Task: estimate the r2SCAN+rVV10 result for SrCdIn2Cl6 (space group P4mm).
Answer: volume of the unit cell (Z = 1) 312.8 Å³

Q: What does HISS+SOC give for K4NiP2S8 (space group P-1)?
A: The unit cell volume is 398.3 Å³ and the number of formula units Z is 1.

Q: What does DFT (r2SCAN) give for HfSeTe (space group I2_12_12_1)?
A: The unit cell volume (Z = 4) is 450.2 Å³.

Q: What does LDA+U give for C4Cl3CoO4Pb (space group R3)?
A: The unit cell volume (hexagonal axes, 39 atoms) is 687.3 Å³ and the volume per atom is 17.62 Å³.

Task: estimate the PET-OMat-S+D3(BJ) (machine-learned potential) result for SnAsSe (space group Pnna).
Answer: volume of the unit cell (24 atoms) 676.0 Å³

Q: What does DFT (r2SCAN) give for Cu2InGaSe4 (space group I-42m)?
A: The cell volume is 369.6 Å³, the number of formula units Z is 2 and the volume per atom is 23.10 Å³.

Q: What does DFT (LDA) give for Hf4Zr2AlGa (space group Pmm2)?
A: The volume of the conventional unit cell (8 atoms) is 156.0 Å³ and the volume per atom is 19.50 Å³.

Q: What does DFT (r2SCAN) give for LiRhCl4 (space group P2/c)?
A: The volume of the unit cell (Z = 2) is 245.6 Å³.